formula & symmetry & method & bulk modulus by the RPA [GPa] \\
\hline
CdGaAlTe4 & I-4, #82 & the RPA on the bulk modulus (on r2SCAN's orbitals) & 33.9 \\